Computed values

crystal  symmetry  system  theory  remark  result
Pt3Cu2  R-3m  -  r²SCAN  -  second-order elastic constant C11 387 GPa; second-order elastic constant C12 170 GPa; second-order elastic constant C13 156 GPa; second-order elastic constant C33 328 GPa; second-order elastic constant C44 52.5 GPa; second-order elastic constant C14 -18.6 GPa
Ba2Mg(BO3)2  R-3m  (0001) surface  r²SCAN  -  surface energy 0.4 J/m2
ZnPdTeO6  P-31c  -  r²SCAN  -  mean Bader basin volume V_Bader of Zn 9.2 Å^3; mean Bader basin volume V_Bader of Pd 10.7 Å^3; mean Bader basin volume V_Bader of Te 8.6 Å^3; mean Bader basin volume V_Bader of O 12.0 Å^3
ML MoSe2 contacted by As (0001)  -  -  r²SCAN+rVV10 with HSE06 band edges  this method failed a lab check: a barrier's change between two contacts, against spectra  n-type SBH 0.541 eV; p-type SBH 1.26 eV
tetragonal AlInP2 (100) [zincblende (110)]/orthorhombic Au2O3 (110) heterojunction  -  -  r²SCAN+rVV10 with HSE06 band edges  -  valence band offset Ev(film) − Ev(substrate) 0.09 eV
melt-quenched amorphous Al0.5Nb0.35Ti0.15Ox  -  -  r²SCAN+rVV10  a learned potential made the glass  mean Born effective charge (BEC) on aluminum atoms 3.18 e; mean Born effective charge (BEC) on niobium atoms 5.60 e; mean Born effective charge (BEC) on oxygen atoms -2.20 e; mean Born effective charge (BEC) on titanium atoms 4.55 e
C2H6Se2  Fdd2  -  r²SCAN+rVV10  -  mean Bader basin volume V_Bader of C 11.4 Å^3; mean Bader basin volume V_Bader of H 6.5 Å^3; mean Bader basin volume V_Bader of Se 30.4 Å^3
BiSnBS4  P21  -  r²SCAN+rVV10 and r²SCAN  signs depend on the cell's orientation  piezo constant e34 -0.02 C/m2; piezo constant e36 -0.01 C/m2